1. C$_{17}$H$_{17}$N$_3$O$_2$S (P2$_1$): r2SCAN+rVV10 shifted to the HSE06 gap onset of direct absorption at 1 per μm 4.51 eV, calculated onset above band gap 0.01 eV, onset of direct absorption at 10 per μm 4.53 eV, direct absorption at 589 nm 0.00 per μm, efficiency of an ideal solar cell 0.5 μm thick by direct absorption 0.0 %
2. C$_{13}$H$_{17}$BrO$_3$ (P2$_1$): r2SCAN+rVV10 shifted to the HSE06 gap onset of direct absorption at 1 per μm 4.08 eV, calculated onset above band gap 0.07 eV, onset of direct absorption at 10 per μm 4.17 eV, direct absorption at 589 nm 0.00 per μm, efficiency of an ideal solar cell 0.5 μm thick by direct absorption 0.0 %